compound  space group  method  result
marcasite-type ruthenium diantimonide  -  PBEsol  cell volume V (6 atoms) 126.1 Å³
Fe6ZnSi  #123  HSE06  cell volume V 99.20 Å³; number of atoms in the cell 8
magnesium ditantalate (MgTa2O6)  #149  HSE06  cell volume V 417.6 Å³; number of atoms in the cell 36; volume per atom 11.60 Å³
Eu3Zn6As5P  #157  PBEsol  cell volume V 306.6 Å³; number of atoms in the cell 15